Calculated properties

## LiTaPt2 [Cm]
r2SCAN results
density: 15.80 g/cm³
cohesive energy: 5.81 eV/atom
states at Fermi level: 0.47 per eV per atom